{"compound": "ZnAlSn2As4", "space_group": "I-42m", "method": "r²SCAN+rVV10", "electrons per atom (filled shells, As 4s)": 1.6, "band centre from the Fermi level (filled shells, As 4s) [eV]": -12.19, "electrons per atom (filled shells, As 4p)": 3.9, "band centre from the Fermi level (filled shells, As 4p) [eV]": -4.21}
{"compound": "Pd4In3Al", "space_group": "P4/mmm", "method": "r2SCAN", "electrons per atom (filled shells, Al 3p)": 2.1, "band centre from the Fermi level (filled shells, Al 3p) [eV]": -4.11}
{"compound": "La2PdPt2", "space_group": "Immm", "method": "r2SCAN", "electrons per atom (filled shells, Pt 5d)": 9.0, "band centre from the Fermi level (filled shells, Pt 5d) [eV]": -3.24}
{"compound": "K4P2S6", "space_group": "P21/c", "method": "r²SCAN+rVV10", "electrons per atom (filled shells, K 3p)": 6.0, "band centre from the valence band top (filled shells, K 3p) [eV]": -12.81, "electrons per atom (filled shells, P 3p)": 2.9, "electrons per atom (filled shells, S 3p)": 4.8, "band centre from the valence band top (filled shells, S 3p) [eV]": -1.73}
{"compound": "Pt3Bi4", "space_group": "C2/m", "method": "r2SCAN", "electrons per atom (filled shells, Pt 5d)": 9.1, "band centre from the Fermi level (filled shells, Pt 5d) [eV]": -3.42, "electrons per atom (filled shells, Bi 6s)": 1.9, "band centre from the Fermi level (filled shells, Bi 6s) [eV]": -11.12, "electrons per atom (filled shells, Bi 6p)": 3.1, "band centre from the Fermi level (filled shells, Bi 6p) [eV]": -3.40}
{"compound": "Zn4OS3", "space_group": "P-43m", "method": "r2SCAN", "electrons per atom (filled shells, Zn 3d)": 10, "band centre from the valence band top (filled shells, Zn 3d) [eV]": -6.03, "electrons per atom (filled shells, O 2p)": 5.4, "band centre from the valence band top (filled shells, O 2p) [eV]": -3.55, "electrons per atom (filled shells, S 3p)": 5.2, "band centre from the valence band top (filled shells, S 3p) [eV]": -2.58}
{"compound": "Ag3Au3Zn10", "space_group": "P-62m", "method": "r2SCAN", "electrons per atom (filled shells, Ag 4d)": 9.9, "band centre from the Fermi level (filled shells, Ag 4d) [eV]": -5.51, "electrons per atom (filled shells, Au 5d)": 9.8, "band centre from the Fermi level (filled shells, Au 5d) [eV]": -5.25, "electrons per atom (filled shells, Zn 3d)": 10, "band centre from the Fermi level (filled shells, Zn 3d) [eV]": -7.72}
{"compound": "MgSnSi4O10", "space_group": "P4/ncc", "method": "r2SCAN", "electrons per atom (filled shells, Sn 5s)": 1.8, "band centre from the valence band top (filled shells, Sn 5s) [eV]": -3.66, "electrons per atom (filled shells, Sn 5p)": 1.0, "band centre from the valence band top (filled shells, Sn 5p) [eV]": -3.31, "electrons per atom (filled shells, Si 3p)": 0.9, "band centre from the valence band top (filled shells, Si 3p) [eV]": -6.00}
{"compound": "KLaO2", "space_group": "R-3m", "method": "r2SCAN", "electrons per atom (filled shells, K 3p)": 6.0, "band centre from the valence band top (filled shells, K 3p) [eV]": -12.34, "electrons per atom (filled shells, La 5d)": 1.2, "band centre from the valence band top (filled shells, La 5d) [eV]": -1.30, "electrons per atom (filled shells, La 4f)": 0.2, "band centre from the valence band top (filled shells, La 4f) [eV]": -0.49}
{"compound": "C7H2AgI3O2", "space_group": "P21/c", "method": "r²SCAN+rVV10", "electrons per atom (filled shells, Ag 4d)": 9.9, "band centre from the valence band top (filled shells, Ag 4d) [eV]": -2.08, "electrons per atom (filled shells, H 1s)": 0.7, "band centre from the valence band top (filled shells, H 1s) [eV]": -6.44, "electrons per atom (filled shells, C 2p)": 2.5, "band centre from the valence band top (filled shells, C 2p) [eV]": -5.40}
{"compound": "Cs4CeAc3S8", "space_group": "R-3m", "method": "r²SCAN+rVV10", "electrons per atom (filled shells, Cs 5p)": 5.9, "band centre from the valence band top (filled shells, Cs 5p) [eV]": -9.37, "electrons per atom (filled shells, Ce 5d)": 1.6, "electrons per atom (filled shells, Ce 4f)": 1.2, "band centre from the valence band top (filled shells, Ce 4f) [eV]": -0.25, "electrons per atom (filled shells, Ac 6d)": 1.7}
{"compound": "Cu2PtSn", "space_group": "Pmmn", "method": "r2SCAN", "electrons per atom (filled shells, Sn 5p)": 3.0, "band centre from the Fermi level (filled shells, Sn 5p) [eV]": -4.47}
{"compound": "Ca2Pd2Ag3", "space_group": "C2/m", "method": "r2SCAN", "electrons per atom (filled shells, Pd 4d)": 9.6, "band centre from the Fermi level (filled shells, Pd 4d) [eV]": -2.68, "electrons per atom (filled shells, Ag 4d)": 9.9, "band centre from the Fermi level (filled shells, Ag 4d) [eV]": -4.81}
{"compound": "NaAc(CO3)2", "space_group": "Pmc21", "method": "r2SCAN", "electrons per atom (filled shells, Ac 6d)": 1.0, "band centre from the valence band top (filled shells, Ac 6d) [eV]": -3.84, "electrons per atom (filled shells, Ac 5f)": 0.4, "band centre from the valence band top (filled shells, Ac 5f) [eV]": -3.26, "electrons per atom (filled shells, C 2p)": 1.4, "band centre from the valence band top (filled shells, C 2p) [eV]": -5.86}
{"compound": "La8CoZn2", "space_group": "C2/m", "method": "r2SCAN", "electrons per atom (filled shells, La 5d)": 2.4, "band centre from the Fermi level (filled shells, La 5d) [eV]": -1.18, "electrons per atom (filled shells, La 4f)": 0.1, "band centre from the Fermi level (filled shells, La 4f) [eV]": -0.83, "electrons per atom (filled shells, Co 3d)": 7.8, "band centre from the Fermi level (filled shells, Co 3d) [eV]": -1.95}
{"compound": "AsO2", "space_group": "C2/c", "method": "r2SCAN", "electrons per atom (filled shells, As 4s)": 1.1, "band centre from the valence band top (filled shells, As 4s) [eV]": -8.20, "electrons per atom (filled shells, As 4p)": 1.4, "band centre from the valence band top (filled shells, As 4p) [eV]": -5.26, "electrons per atom (filled shells, O 2p)": 4.9, "band centre from the valence band top (filled shells, O 2p) [eV]": -3.29}
{"compound": "Ba2ErBiO6", "space_group": "C2/m", "method": "r2SCAN", "electrons per atom (filled shells, Ba 5p)": 5.9, "band centre from the valence band top (filled shells, Ba 5p) [eV]": -10.46, "electrons per atom (filled shells, Er 5d)": 1.4, "band centre from the valence band top (filled shells, Er 5d) [eV]": -2.13, "electrons per atom (filled shells, Bi 6s)": 0.9, "band centre from the valence band top (filled shells, Bi 6s) [eV]": -8.17}
{"compound": "Cs3Re2SF10", "space_group": "I4/mmm", "method": "r2SCAN", "electrons per atom (filled shells, F 2p)": 5.6, "band centre from the Fermi level (filled shells, F 2p) [eV]": -5.33}
{"compound": "BaScPt", "space_group": "P4/nmm", "method": "r²SCAN+rVV10", "electrons per atom (filled shells, Ba 5p)": 6.0, "band centre from the Fermi level (filled shells, Ba 5p) [eV]": -14.38, "electrons per atom (filled shells, Sc 3d)": 1.8, "band centre from the Fermi level (filled shells, Sc 3d) [eV]": -2.61, "electrons per atom (filled shells, Pt 5d)": 9.1, "band centre from the Fermi level (filled shells, Pt 5d) [eV]": -3.79}
{"compound": "BaCa2MgAu4", "space_group": "R-3m", "method": "r2SCAN", "electrons per atom (filled shells, Ba 5p)": 6.0, "band centre from the Fermi level (filled shells, Ba 5p) [eV]": -14.15, "electrons per atom (filled shells, Au 5d)": 9.8, "band centre from the Fermi level (filled shells, Au 5d) [eV]": -4.71}
{"compound": "SmPt4In", "space_group": "F-43m", "method": "r2SCAN", "electrons per atom (filled shells, In 5p)": 1.8, "band centre from the Fermi level (filled shells, In 5p) [eV]": -4.18}
{"compound": "HfZrNiIr", "space_group": "F-43m", "method": "r2SCAN", "electrons per atom (filled shells, Ir 5d)": 7.9, "band centre from the Fermi level (filled shells, Ir 5d) [eV]": -3.78}
{"compound": "CaNb2Al4", "space_group": "I4/mmm", "method": "r2SCAN", "electrons per atom (filled shells, Nb 4d)": 4.5, "band centre from the Fermi level (filled shells, Nb 4d) [eV]": -1.89, "electrons per atom (filled shells, Al 3p)": 2.3, "band centre from the Fermi level (filled shells, Al 3p) [eV]": -2.71}
{"compound": "Cs2Rb3TlI6", "space_group": "C2/m", "method": "r²SCAN+rVV10", "electrons per atom (filled shells, Tl 6p)": 0.9, "electrons per atom (filled shells, I 5p)": 5.7, "band centre from the valence band top (filled shells, I 5p) [eV]": -0.75}